First-principles data

- carbon in Fd-3m, B substitutional: r2SCAN with HSE06 band edges unpaired-electron count n_unp at a net charge of 0 1, unpaired-electron count n_unp at a net charge of -1 0.00
- Tl3VSe4 in I-43m, Pb incorporated on the Tl sublattice: r2SCAN+rVV10 with HSE06 band edges unpaired-electron count n_unp at a net charge of +1 0.00, unpaired-electron count n_unp at a net charge of 0 1, unpaired-electron count n_unp at a net charge of -1 2
- SrNiF6 in R-3m, Na on Sr's site: r2SCAN with HSE06 band edges (remark: further charges may be stable) unpaired-electron count n_unp at a net charge of 0 1, unpaired-electron count n_unp at a net charge of -1 0.00
- DyMoO4Cl in C2/m, O-on-Cl antisite: r2SCAN with HSE06 band edges unpaired-electron count n_unp at a net charge of +1 0.00, unpaired-electron count n_unp at a net charge of 0 1, unpaired-electron count n_unp at a net charge of -1 0.00
- Al7BN8 in Cm, La on Al's site, site 4b at 0.34 0.24 0.17: r2SCAN with HSE06 band edges (remark: further charges may be stable) unpaired-electron count n_unp at a net charge of +2 0.00, unpaired-electron count n_unp at a net charge of +1 1, unpaired-electron count n_unp at a net charge of 0 0.00, unpaired-electron count n_unp at a net charge of -1 1, unpaired-electron count n_unp at a net charge of -2 0.00
- Ba2HfO4 in I4/mmm, Mn on Hf's site: r2SCAN with HSE06 band edges (remark: further charges may be stable) unpaired-electron count n_unp at a net charge of 0 3, unpaired-electron count n_unp at a net charge of -1 4, unpaired-electron count n_unp at a net charge of -2 5
- Pr2(HPO3)3·H2O in P21/c, C incorporated on the O sublattice, site 4e at 0.34 0.12 0.8: r2SCAN with HSE06 band edges unpaired-electron count n_unp at a net charge of +4 0.00, unpaired-electron count n_unp at a net charge of +2 0.00, unpaired-electron count n_unp at a net charge of +1 1, unpaired-electron count n_unp at a net charge of 0 0.00, unpaired-electron count n_unp at a net charge of -2 0.00
- KSb in P21/c, N incorporated on the Sb sublattice, site 4e at 0.32 0.6 0.29: r2SCAN+rVV10 with HSE06 band edges unpaired-electron count n_unp at a net charge of +1 1, unpaired-electron count n_unp at a net charge of 0 0.00, unpaired-electron count n_unp at a net charge of -1 1
- Rb5LiO2Te in P4/mmm, Ni on Li's site: r2SCAN+rVV10 with HSE06 band edges (remark: further charges may be stable; Its formation energy is below zero at every Fermi level, so either the crystal takes up this defect in bulk, or a competing phase that would limit it isn't listed) unpaired-electron count n_unp at a net charge of +1 2, unpaired-electron count n_unp at a net charge of 0 1
- Sr2ScGaS5 in Cmc21, Si incorporated on the Ga sublattice: r2SCAN with HSE06 band edges unpaired-electron count n_unp at a net charge of +1 0.00, unpaired-electron count n_unp at a net charge of 0 1
- chalcopyrite zinc silicon phosphide, Si vacancy: r2SCAN with HSE06 band edges (remark: further charges may be stable) unpaired-electron count n_unp at a net charge of +2 0.00, unpaired-electron count n_unp at a net charge of +1 1, unpaired-electron count n_unp at a net charge of 0 0.00, unpaired-electron count n_unp at a net charge of -3 1
- ZnSO4 in Pnma, interstitial Li: r2SCAN with HSE06 band edges (remark: further charges may be stable; By its imaginary polar vibration the perfect crystal would distort at 0 K, and these numbers are for the undistorted form) unpaired-electron count n_unp at a net charge of +1 0.00, unpaired-electron count n_unp at a net charge of 0 1
- beta-gallium(III) selenide, As incorporated on the Se sublattice, site 4a at 0.16 0.08 0.38: r2SCAN with HSE06 band edges (remark: further charges may be stable) unpaired-electron count n_unp at a net charge of 0 1, unpaired-electron count n_unp at a net charge of -1 0.00
- orthorhombic dicalcium germanide, Ge vacancy: r2SCAN with HSE06 band edges (remark: further charges may be stable) unpaired-electron count n_unp at a net charge of +2 0.00, unpaired-electron count n_unp at a net charge of +1 1, unpaired-electron count n_unp at a net charge of 0 2
- cubic BAs in F-43m, B vacancy: r2SCAN with HSE06 band edges (remark: further charges may be stable) unpaired-electron count n_unp at a net charge of 0 1, unpaired-electron count n_unp at a net charge of -1 0.00, unpaired-electron count n_unp at a net charge of -2 1
- Ba3In2P4 in C2/c, Cr incorporated on the In sublattice: r2SCAN+rVV10 with HSE06 band edges unpaired-electron count n_unp at a net charge of +1 2, unpaired-electron count n_unp at a net charge of 0 3, unpaired-electron count n_unp at a net charge of -1 4, unpaired-electron count n_unp at a net charge of -2 5